When CMgO3 (magnesite, R-3c) at ambient pressure is measured, the thermal conductivity is 5.83 W/(m K). DFT-PBEsol gives calcite-type CMgO3 (at 9 GPa) a lowest optical phonon frequency at Γ (imaginary shown as negative) of 222.8 cm^-1, an average lattice thermal conductivity at 300 K of 22.46 W/mK, a phonon thermal conductivity perpendicular to the c-axis at 300 K of 22.36 W/mK, a phonon thermal conductivity along the c-axis at 300 K of 22.66 W/mK and a directionally averaged lattice thermal conductivity at 300 K without isotope scattering of 22.87 W/mK.
DFT-r2SCAN predicts that Th2C [Pmmn] has a mean atomic volume of 24 A^3/atom.
DFT-PBE predicts that tetragonal Au3BeSr [P4mm] has a magnetization M of 0.0 μ_B/atom.
PET-OMAD-S+D3(BJ) (machine-learned potential) predicts that tetragonal GeMgN2 [I-42d] has an E_form of -0.8 eV/atom.
PET-OMat-S (machine-learned potential) predicts that hexagonal CdEu6In [P-6m2] has a Hill-averaged shear modulus GH of 8.41 GPa, a Young's modulus E in the Hill approximation of 21.94 GPa, a second-order elastic constant C11 of 27.06 GPa, a second-order elastic constant C12 of 14.07 GPa, a second-order elastic constant C13 of 12.18 GPa and a second-order elastic constant C33 of 37.95 GPa.
r2SCAN+U predicts that orthorhombic CeNb2O6 [Cmmm] has a mean atomic volume of 14 A^3/atom.
r2SCAN, of the electrons alone, at long wavelengths gives rhombohedral CLi2N2 [R-3m] a refractive index n of 1.676 and a double refraction of 0.429.
DFT-PBE predicts that rhombohedral Ge4SnTe5 [R3m] has a mean atomic volume of 29 A^3/atom.
DFT-r2SCAN gives tetragonal EuP2Rh2 [I4/mmm] a theoretical density of 8.73 g/cc, an energy above the lowest-energy combination of other phases of 70 meV/atom, an E_coh per atom of 5.06 eV/atom and a DOS at the Fermi level of 0.77 per eV per atom.
In the lab, Si0.5Ge0.5 (alloy, amorphous) shows an optical gap of 1.45 eV (film, hydrogenated a-Si,Ge:H, about 50 at.% Ge, glow discharge, Tauc plot). GW (G0W0@PBE) gives zinc blende GeSi (-0.8% (001) biaxial strain) a calculated energy band gap of 0.9 eV.
EAM (force field) predicts that NiCuAl2 [R3m] (remark: doubtful: it relaxed to a cell whose proportions differ from the given one's by over 8%) has a lowest optical phonon frequency at Γ (imaginary shown as negative) of 83.61 cm^-1.
DFT-r2SCAN predicts that orthorhombic As2MgSi [C222] has an E_form of -0.4 eV/atom.
PBE+D3(BJ) gives 2H-S2Sn [P-3m1] (+1% (0001) biaxial strain) a Hill-averaged shear modulus GH of 22.70 GPa, a Young's modulus E in the Hill approximation of 55.72 GPa, a second-order elastic constant C11 of 118.4 GPa, a second-order elastic constant C12 of 30.06 GPa and a second-order elastic constant C13 of 13.76 GPa.
DFT-HSE06 gives monoclinic Al2KTe4Tl [Cc] a calculated energy band gap of 2.4 eV.
DFT-PBEsol gives MoCoNi2 [I4/mmm] a theoretical density of 9.97 g/cc and a DOS at the Fermi level of 0.89 per eV per atom.
Experiment gives O2Sn (P42/mnm) a cohesive energy of 330 kcal/mol. Experiment gives O2Sn (cassiterite, P42/mnm) a density of 6.95 g/cm³ (single crystal). r2SCAN+rVV10 predicts that orthorhombic O2Sn [Pnma] has a theoretical density of 6.51 g/cc, an energy above the lowest-energy combination of other phases of 110 meV/atom and an E_coh per atom of 4.90 eV/atom.